r²SCAN predicts that tetragonal rubidium actinium fluoride (RbAcF4) in P4/mmm, #123 has a conventional cell volume of 117.4 Å³ and a number of atoms in the cell of 6.
r²SCAN gives tetragonal barium strontium titanium oxide (BaSrTiO4) in P4/nmm, #129 a conventional cell volume (14 atoms) of 202.4 Å³.
r²SCAN-L gives D022 TaPd3 in I4/mmm a unit cell volume of 123.9 Å³ and a number of formula units Z of 2.
r²SCAN+rVV10 gives monoclinic Br4Cl3IPb4 in Cm, #8 a volume of the unit cell of 805.7 Å³ and a number of formula units Z of 2.
r²SCAN gives tetragonal titanium tin oxide (Ti2SnO6) in P42/mnm, #136 a cell volume V of 197.3 Å³ and a number of formula units Z of 2.
r²SCAN+D3(BJ) gives orthorhombic CP2Sc4 in Pbam, #55 a volume of the unit cell (14 atoms) of 246.5 Å³.
GGA-PBEsol gives tetragonal Br2Cl4MoRb2 in I4/mmm, #139 a cell volume V (18 atoms) of 513.3 Å³.
GGA-PBEsol predicts that trigonal potassium lithium cadmium sulfide (KLiCdS2) in P3m1, #156 has a cell volume of 113.1 Å³ and a number of formula units Z of 1.
GGA-PBEsol gives tetragonal Mg-La-Y compound MgLa2Y in I-4m2, #119 a volume of the conventional unit cell (Z = 2) of 244.1 Å³.
LAK predicts that D03 Fe3Ga has a unit cell volume of 209.8 Å³ and a number of atoms in the cell of 16.
r²SCAN predicts that tetragonal zirconium palladium silicide (ZrPd2Si2) in I4/mmm, #139 has a volume of the conventional unit cell of 158.0 Å³ and a number of formula units Z of 2.
GGA-PBEsol predicts that GeSi2N4 in P21/m has a conventional cell volume of 156.8 Å³ and a number of formula units Z of 2.
r²SCAN+rVV10 predicts that monoclinic NbPt2S2SeTe3 in Cm, #8 has a conventional cell volume (Z = 2) of 441.4 Å³.
MACE-MPA-0 (machine-learned potential) gives orthorhombic Cd3HgS3Se in Amm2, #38 a cell volume of 439.2 Å³ and a number of atoms in the cell of 16.
GGA-PBEsol predicts that orthorhombic AgCl4H2Rb in I222, #23 has a unit cell volume of 373.7 Å³ and a number of formula units Z of 2.
PBE+U predicts that tetragonal Cd2STe in P-4m2, #115 has a cell volume of 123.8 Å³ and a number of formula units Z of 1.
r²SCAN predicts that SrIr4Sn6 in I-42m has a conventional cell volume (22 atoms) of 480.5 Å³ and a volume per atom of 21.84 Å³.
HSE gives body-centered tetragonal NbO2 in I41/a, #88 a conventional cell volume (Z = 32) of 1116 Å³.
r²SCAN predicts that Sc2ZrGa in P4/mmm has a cell volume V (Z = 1) of 85.34 Å³.
PET-OMAD-S (machine-learned potential) gives cubic Ir-Rh-Ag-Ga compound IrRhAgGa in F-43m, #216 a volume of the conventional unit cell (16 atoms) of 229.8 Å³.
GFN1-xTB (tight binding) gives hexagonal gallium nitride (GaN) in P-6m2, #187 a volume of the conventional unit cell of 23.39 Å³ and a number of atoms in the cell of 2.
r²SCAN gives monoclinic Sc-Ir-Ni-Pt compound Sc2IrNi2Pt in C2/c, #15 a cell volume (24 atoms) of 363.3 Å³.
r²SCAN+rVV10 gives monoclinic C14H8N2 in C2/c, #15 a unit cell volume (96 atoms) of 953.3 Å³ and a volume per atom of 9.930 Å³.
LDA gives Ni3ZnB in Pm-3m a unit cell volume (5 atoms) of 51.79 Å³ and a volume per atom of 10.36 Å³.
GGA-PBEsol gives tetragonal rubidium zinc arsenide (RbZn4As3) in P4/mmm, #123 a cell volume of 174.6 Å³ and a number of formula units Z of 1.
GGA-PBEsol gives orthorhombic Ir-Cd-Al compound Ir6CdAl5 in Cmmm, #65 a volume of the conventional unit cell of 333.3 Å³ and a number of atoms in the cell of 24.
PBE+D3 gives rock-salt OSr a cell volume (8 atoms) of 136.6 Å³.
LDA gives cubic perovskite CdCsF3 a conventional cell volume (Z = 1) of 84.60 Å³ and a volume per atom of 16.92 Å³.
PET-OMat-S (machine-learned potential) predicts that hexagonal Ag-Cu-In compound AgCu6In in P-6m2, #187 has a volume of the conventional unit cell (8 atoms) of 110.4 Å³ and a volume per atom of 13.80 Å³.
r²SCAN gives Mg3Au4Zn in P4/mmm a unit cell volume of 135.9 Å³ and a number of formula units Z of 1.
GGA-PBEsol gives rhombohedral tin arsenide (Sn4As3) in R-3m, #166 a unit-cell volume (hexagonal axes) of 517.9 Å³ and a number of atoms in the cell of 21.
GGA-PBEsol predicts that HfZrV2C2N2 in C2/m (remark: doubtful) has a unit cell volume of 333.5 Å³ and a number of atoms in the cell of 32.